DFT results

VPd$_{8}$ (space group I4/mmm) by r²SCAN -> formation energy -0.17 eV per atom
NiAl(110) on a ScNiSb(110) substrate by r2SCAN+rVV10 with HSE06 band edges (remark: this method failed a lab check: a barrier's change between two metals on one substrate) -> electron barrier 0.20 eV, hole barrier 0.16 eV
Lu$_{4}$Po$_{3}$S$_{4}$ (space group C2/m) by r2SCAN+rVV10 -> formation energy -1.78 eV per atom
Y(OH)Se (space group P2$_{1}$/m) by r²SCAN -> mean Bader charge (Y) 2.13 e, mean Bader charge (O) -1.37 e, mean Bader charge (H) 0.59 e, mean Bader charge (Se) -1.35 e
YNi2Ge (space group R-3m) by SevenNet-l3i5 (machine-learned potential) (remark: without LO-TO splitting) -> highest zone-center phonon frequency 254 cm⁻¹
Co$_{3}$NiP$_{4}$ (space group Pm) by r²SCAN -> field gradient Vzz (Ni) -2.07 ×10²¹ V/m², field gradient's asymmetry (Ni) 0.29, quadrupole coupling size (Ni) 8.12 MHz, highest NQR line (Ni) 4.12 MHz
Hg$_{5}$Te$_{4}$S (space group P3m1), carriers: electrons by HSE06 with spin-orbit coupling where it matters, at 300 K -> density-of-states mass of the electrons in HSE06 0.54 mₑ
BeAlB (space group F$\bar{4}$3m), electrons in the conduction band by r2SCAN+SOC (remark: The undoped crystal's own electrons and holes change the coefficient by 10 μV/K or more up to 10¹⁹ per cm³ at 300 K, up to 10²⁰ at 600 K and up to 10²⁰ at 900 K, and the second set's often at heavier doping and lower temperature too. Those values, of which some even have their sign reversed, hang on the gap, and on giving electrons and holes the same relaxation time. r2SCAN can close a real gap. HSE06 gives these bands a gap of 0.24 eV) -> highest power factor over relaxation time (with a coefficient of at least 100 microvolt per K, 900 K) 29 ×10¹⁰ W/(m K² s)
MgZrPt (space group Pnma) by r²SCAN -> mean interband ε2 from 800 to 2500 nm 35
LaAgSb$_{2}$ (space group P4/nmm) by r2SCAN+rVV10 -> mean Bader charge (La) 1.52 e, mean Bader charge (Ag) -0.16 e, mean Bader charge (Sb) -0.68 e
In$_{2}$USnCl$_{8}$ (space group P$\bar{1}$) by r2SCAN+rVV10 -> energy above hull 85 meV/atom, cohesive energy 3.62 eV/atom, density 3.98 g/cm³, formation energy with spin-orbit coupling -1.511 eV/atom
CaMg$_{2}$S$_{3}$ (space group C2/m) by GGA-PBEsol -> mean electronic relative permittivity 5.489, long-wavelength refractive index (mean over directions) 2.343
Sc3CoNi (space group Pmmn) by r²SCAN -> states at the Fermi level per eV per atom of its element (Sc 3d) 0.28, states at the Fermi level per eV per atom of its element (Co 3d) 0.17, states at the Fermi level per eV per atom of its element (Ni 3d) 0.15
CrPt$_{6}$Cu$_{5}$ (space group Immm) by r²SCAN -> electrons per atom (filled shells, Cr 3d) 4.9, band centre from the Fermi level (filled shells, Cr 3d) -2.33 eV, electrons per atom (filled shells, Pt 5d) 9.1, band centre from the Fermi level (filled shells, Pt 5d) -3.28 eV, electrons per atom (filled shells, Cu 3d) 9.7, band centre from the Fermi level (filled shells, Cu 3d) -2.43 eV
Ca2Mg(CO3)3 (space group P31c) by r²SCAN -> vibrational free energy (50 K) 104 meV/atom, vibrational free energy (100 K) 103 meV/atom, vibrational free energy (200 K) 95 meV/atom, vibrational free energy (298 K) 81 meV/atom, vibrational free energy (600 K) 8 meV/atom, vibrational free energy (1000 K) -138 meV/atom
cotunnite HfO$_{2}$ (space group Pnma), temp. 600 K by r²SCAN -> lattice thermal conductivity (a) 4.1 W/(m K), lattice thermal conductivity (b) 4.7 W/(m K), lattice thermal conductivity (c) 3.3 W/(m K)
ZnGaON (space group Pca2$_{1}$) by r²SCAN -> elastic constant (C44) 59.0 GPa, elastic constant (C55) 68.6 GPa, elastic constant (C66) 65.6 GPa
Cs$_{2}$NaSbS$_{4}$ (space group Fddd) by r2SCAN+rVV10 -> field gradient Vzz (Cs) 10.7 ×10²¹ V/m², field gradient's asymmetry (Cs) 0.60, quadrupole coupling size (Cs) 0.885 MHz, highest NQR line (Cs) 0.182 MHz, field gradient Vzz (Na) -0.59 ×10²¹ V/m², field gradient's asymmetry (Na) 0.52
Mn$_{2}$FeGa (space group F$\bar{4}$3m), biaxially strained by -3% in the (001) plane, cell otherwise fixed by PET-OMat-S (machine-learned potential) -> energy relative to the unstrained cell 22.44 meV/atom, mean in-plane stress, positive in tension -11.22 GPa
La$_{2}$C$_{2}$N$_{4}$BrCl (space group Pm), superlattice with a 1 + 1 repeat by r²SCAN -> density 4.753 g/cm³, mean distance to the nearest neighbour 1.873 Å, lattice constant a 5.372 Å, lattice constant b 4.052 Å, lattice constant c 7.714 Å, β of the conventional cell 100.0 °
SrGa$_{2}$Al$_{4}$ (space group Cmmm) by GGA-PBEsol -> volume 19.5 Å³ per atom
Al4V2O9 (space group P-3c1) by r2SCAN+U -> electron density of states mass 6.2 m_e, effective density of conduction states at 300 K 3.9e+20 per cm³, distance to the next conduction band of its spin 0.00 eV, hole mass 5.4 m_e, hole density of states mass 6.9 m_e, effective density of valence states at 300 K 4.5e+20 per cm³
La$_{3}$Ru$_{2}$Ge$_{3}$ (space group C2/m) by SOGGA -> density of states within about 0.2 eV of the Fermi level 0.523 states/eV per atom
Hf2VFeAl2 (space group Amm2) by r²SCAN -> largest atomic moment 2.50 μB, magnetisation 0.19 T, size of the spin polarisation at Fermi level 5 %, lead of parallel spins over the best other order -10 meV per magnetic atom
Ta2FePtSn2 (space group I-42d), at 600 K by r²SCAN -> lattice thermal conductivity within one 100 nm grain (a) 3.6 W/(m K), lattice thermal conductivity within one 100 nm grain (b) 3.6 W/(m K), lattice thermal conductivity within one 100 nm grain (c) 3.2 W/(m K)
La$_{4}$Ir$_{2}$Sn$_{3}$Ge$_{2}$ (space group C2/m) by r²SCAN -> plasma frequency 2.65 eV, rms Fermi velocity 3.43 ×10⁵ m/s, resistivity times mean free path 25.6 ×10⁻¹⁶ Ω m², lowest plasma frequency 1.53 eV, highest plasma frequency 3.29 eV, resistivity times mean free path along best axis 17.5 ×10⁻¹⁶ Ω m²
Sb$_{3}$TeSe$_{3}$ (space group I$\bar{4}$3m) by r2SCAN+rVV10 -> elastic constant (C11) 55.2 GPa, elastic constant (C12) 19.8 GPa, elastic constant (C44) 8.6 GPa
(11$\bar{2}$0) K$_{2}$CuIrH$_{6}$ surface (space group P$\bar{3}$m1), 5.6 Å thick layer by MACE-MPA-0 (machine-learned potential) -> surface energy 0.30 J/m²
ScPd$_{2}$Sb (space group Fm$\bar{3}$m) by r²SCAN -> density of states within about 0.2 eV of the Fermi level 0.307 states/eV per atom, mean Fermi velocity 4.856 10⁵ m/s
Ag$_{5}$ZnGa$_{8}$ (space group I$\bar{4}$) by r²SCAN -> mean Bader basin volume (Ag) 19.2 Å³, mean Bader basin volume (Zn) 15.8 Å³, mean Bader basin volume (Ga) 17.8 Å³
4H-SiC (space group P6$_{3}$mc), C$_\text{i}$–B$_\text{C}$ pair by HSE (remark: shallow levels aren't counted) -> lowest stable charge -1 e
Fe$_{5}$Al$_{3}$ (space group Cmmm), under uniaxial strain of -0.75% in the [001] direction by r²SCAN (remark: doubtful: it relaxed to a cell whose proportions differ from the given one's by over 8%) -> reflectance at 589 nm 50.62 %, refractive index at 589 nm 3.097, extinction coefficient at 589 nm 2.881, refractive index at 193 nm 1.924, extinction coefficient at 193 nm 1.975